Computed values

D022 TaPd3 (I4/mmm) | optB88-vdW | unit cell volume: 124.0 Å³ | number of atoms in the cell: 8
Lu3MgO (Pm-3m) | HSE06 | unit cell volume: 105.3 Å³ | number of formula units Z: 1
Ca2TeI2 (R-3m) | r2SCAN+rVV10 | volume of the unit cell (hexagonal axes, Z = 3): 553.5 Å³
KNiBO3 (P213) | r2SCAN+U | unit cell volume (Z = 4): 315.1 Å³